First-principles data

r²SCAN+rVV10 predicts that the copper molybdenum selenide Cu$_2$MoSe$_4$ (No. 121) has a distance to the next valence band of 0.00 eV. r²SCAN gives the hafnium copper carbide Hf$_6$CuC$_4$ (No. 63) an electrons per atom (filled shells, Hf 5d) of 2.9, an electrons per atom (filled shells, Cu 3d) of 9.6, a band centre from the Fermi level (filled shells, Cu 3d) of -3.71 eV, an electrons per atom (filled shells, C 2p) of 3.4 and a band centre from the Fermi level (filled shells, C 2p) of -3.11 eV. r²SCAN+rVV10 with HSE06 band edges predicts that interstitial H in MgCdSe2 (R3m) (in the growth that favours it most) has a formation energy with Fermi level at valence band top (charge +1) of 0.58 eV, a formation energy with Fermi level at valence band top (charge 0) of 2.72 eV and a formation energy with Fermi level at valence band top (charge -1) of 3.65 eV. r²SCAN predicts that the hafnium tin oxide HfSnO$_4$ (No. 65) has a density of 8.09 g/cm³, an energy above competing phases of 26 meV/atom and a cohesive energy of 6.31 eV/atom. r²SCAN predicts that PbSn3SeS3 (Amm2) has a volume of 26 Å³/atom. r²SCAN+rVV10 with HSE06 band edges predicts that N incorporated on the Se sublattice in ScSiSe$_3$ (No. 148) (remark: further charges may be stable) has a transition level above valence band (+1/-1) of 0.85 eV and a transition level below conduction band (+1/-1) of 1.18 eV. PET-OMAD-S (machine-learned potential) gives the magnesium zinc telluride Mg$_2$Zn$_3$Te$_5$ (No. 119) a formation energy of -0.6 eV/atom. r²SCAN gives the strontium protactinium nitride SrPa$_2$N$_4$ (No. 63) a mean Bader basin volume (Sr) of 17.3 Å³, a mean Bader basin volume (Pa) of 17.0 Å³ and a mean Bader basin volume (N) of 15.6 Å³. HSE06+SOC gives holes in SiAsS$_3$ (No. 12) a Seebeck coefficient at 300 K (doping 1e+18 per cm³) of 612 μV/K, a Seebeck coefficient at 300 K (doping 1e+19 per cm³) of 415 μV/K, a Seebeck coefficient at 300 K (doping 1e+20 per cm³) of 224 μV/K and a Seebeck coefficient at 300 K (doping 1e+21 per cm³) of 66 μV/K. r²SCAN with HSE06 band edges predicts that Ge on Sn's site in rutile SnO2 (P42/mnm) has a transition level above valence band (+1/0) of 0.35 eV and a transition level below conduction band (+1/0) of 2.49 eV. LDA gives As incorporated on the Ge sublattice in scandium germanide ScGe (No. 63) (dopant: As, 7.14%) a density of states within about 0.4 eV of the Fermi level of 0.512 states/eV per atom. r²SCAN predicts that a (10$\bar{1}$1)-oriented surface of gallium aluminum oxide GaAlO$_3$ (No. 155) (outermost layer O, subsurface Ga, O and Ga, from the bulk band edges) has a surface ionization energy of 8.4 eV. r²SCAN gives Ta$_2$Cu intermetallic (No. 139) a states at Fermi level with spin-orbit coupling of 0.73 per eV per atom and a cohesive energy with spin-orbit coupling of 6.23 eV/atom. r²SCAN predicts that Zr(Se$_2$O$_5$)(SeO$_4$) (No. 9) has a shear modulus of 16.4 GPa, a Young's modulus of 43.1 GPa, a Poisson ratio of 0.32, a density of 3.80 g/cm³, a hydrostatic bulk modulus of 37.3 GPa and a universal anisotropy index of 2.7. r²SCAN gives LaHfTaO6 (P42nm) a lowest optical phonon at the zone centre (negative if imaginary) of -41.77 cm⁻¹, a mean electronic relative permittivity of 4.508, a long-wavelength refractive index (mean over directions) of 2.123 and a birefringence (extraordinary less ordinary index) of 0.054. r²SCAN+U gives the calcium iron oxide Ca$_4$FeO$_5$ (No. 12) a rms displacement at 298 K (Ca, a) of 0.069 Å, a rms displacement at 298 K (Ca, b) of 0.071 Å, a rms displacement at 298 K (Ca, c) of 0.069 Å, a rms displacement at 298 K (Fe, a) of 0.077 Å, a rms displacement at 298 K (Fe, b) of 0.092 Å and a rms displacement at 298 K (Fe, c) of 0.076 Å. mTASK predicts that the magnesium zinc selenide Mg$_2$Zn$_3$Se$_5$ (No. 44) has a hole mass (harmonic mean over directions) of 0.494 m_e. r²SCAN gives the strontium ruthenium oxide SrRu$_3$O$_{12}$ (No. 161) a nearest neighbours (Ru–O) of 1.68 Å and a nearest neighbours (Sr–O) of 2.52 Å. r²SCAN gives InAl2CrS6 (C2/c) an other spins edge below the valence band top of 0.03 eV and an other spins edge above the conduction band bottom of 0.43 eV. r²SCAN predicts that the calcium copper silicide CaCu$_2$Si$_2$ (No. 139) has an electrons per atom (filled shells, Cu 3d) of 9.7, a band centre from the Fermi level (filled shells, Cu 3d) of -3.62 eV, an electrons per atom (filled shells, Si 3p) of 3.5 and a band centre from the Fermi level (filled shells, Si 3p) of -3.17 eV. HSE06 gives Fe$_6$O$_7$F$_5$ (No. 5) a theoretical band gap of 1.8 eV. r²SCAN with HSE06 band edges gives Cl incorporated on the O sublattice in weberite-type Y$_3$TaO$_7$ (No. 20) (8c site (0.18, 0.37, 0.54), most favorable growth conditions for this defect) (remark: further charges may be stable) a formation energy with Fermi level at valence band top (charge +1) of -1.89 eV. r²SCAN predicts that HgZnS2 (Pna21) has an isochoric specific heat at 298 K of 0.279 J/(g K). r²SCAN predicts that La$_2$RhCu intermetallic (No. 38) has a nearest neighbours (Rh–Cu) of 2.83 Å, a nearest neighbours (La–Rh) of 2.85 Å and a nearest neighbours (La–Cu) of 2.98 Å.